PBE run on ordered Sn₀.₅Si₀.₅Se₂ [No. 5] finished: cell volume V (24 atoms) = 806.4 Å³